* TiVPt<sub>2</sub> (space group #123): r2SCAN Curie Weiss temperature -330 K
* La<sub>2</sub>H<sub>2</sub>I<sub>3</sub>Cl (space group #156): r2SCAN+rVV10 volume 28.0 Å³ per atom